DFT (r2SCAN) run on AlCuLa (P-62m) finished: average volume per atom = 21.4 Å^3/atom
r²SCAN+rVV10 run on Ce₂PbRb₂S₆ (C2/m) finished: average volume per atom = 30.9 Å^3/atom
hybrid DFT (HSE06) run on ordered Hg₀.₂Zn₀.₈S (I-4) finished: average volume per atom = 21.0 Å^3/atom
DFT (r2SCAN) run on Ag2InGe (P63/mmc) finished: average volume per atom = 19.2 Å^3/atom
DFT (r2SCAN) run on Ba₂O₆Sc₂Sr (I4/mmm) finished: average volume per atom = 16.0 Å^3/atom
PET-OMat-S (machine-learned potential) run on Ge₃Y₅ (P6₃/mcm), pressure: 6 GPa finished: average volume per atom = 23.4 Å^3/atom
DFT (PBEsol) run on AgCNSe (Pnnm), +2.4% biaxial strain in the (010) plane finished: average volume per atom = 22.9 Å^3/atom
r²SCAN+D3(BJ) run on Bi3SbTe4I4 (P3m1) finished: average volume per atom = 38.0 Å^3/atom